At the r2SCAN+rVV10 level, Im-3m Fe(110) on Pnma MoO3(100) (remark: this method failed a lab check: work of separation) shows a work per unit area to separate the interface into two free surfaces of 2.04 J/m2.

At the r2SCAN+rVV10 level, I4/mmm CsAuCl$_{3}$(001) on P$\bar{3}$1m BaSb$_{2}$O$_{6}$(10$\bar{1}$2) shows a work per unit area to separate the interface into two free surfaces of 0.31 J/m2, a shortest film–substrate distance of 2.65 Å and an interface dipole Δ of -0.88 eV.

According to r2SCAN+rVV10, Fm$\bar{3}$m DyH$_{2}$(110) on I4/mcm Ta$_{5}$Ge$_{3}$(110) has a work per unit area to separate the interface into two free surfaces of 2.70 J/m2, a shortest film–substrate distance of 1.93 Å and a work function difference (DyH$_{2}$ minus Ta$_{5}$Ge$_{3}$) of -3.02 eV.

At the r2SCAN+rVV10 level, P6$_{3}$/mmc Ti(10$\bar{1}$0) on P$\bar{3}$m1 SnS$_{2}$(0001) (remark: this method failed a lab check: work of separation) shows a work per unit area to separate the interface into two free surfaces of 4.36 J/m2.